Simulation summary

Ni$_{8}$Fe$_{2}$Ge [C2/m] by r²SCAN => formation energy -0.1 eV/atom
C$_{11}$H$_{11}$ClN$_{2}$O [P2$_{1}$] by r2SCAN+rVV10 => formation energy -0.1 eV/atom
Pb5CdSeTe5 [P3m1] by PET-OMAD-S (machine-learned potential) => formation energy -0.4 eV/atom
Pb$_{2}$LiB$_{5}$O$_{10}$ [P2$_{1}$/m] by r²SCAN => formation energy -2.3 eV/atom